{"compound": "P6_422 TaSi2(10-10) deposited on Pa-3 MgSe2(100)", "method": "r2SCAN+rVV10", "smallest cross-interface atomic separation [Å]": 2.30, "interface dipole Δ [eV]": -0.26}
{"compound": "Fm-3m ScSe(100) deposited on P-31m CaSb2O6(10-12)", "method": "r2SCAN+rVV10", "smallest cross-interface atomic separation [Å]": 1.84, "interface dipole Δ [eV]": -0.619}
{"compound": "Imm2 Cu2GeTe3(010) deposited on R-3m Al4C3(0001)", "method": "r2SCAN+rVV10", "smallest cross-interface atomic separation [Å]": 2.09, "interface dipole Δ [eV]": 0.74}
{"compound": "R-3m PdCoO2(0001) deposited on Pm-3m KZnF3(100), lattice match 3", "method": "r2SCAN+rVV10", "smallest cross-interface atomic separation [Å]": 2.12, "interface dipole Δ [eV]": 0.534}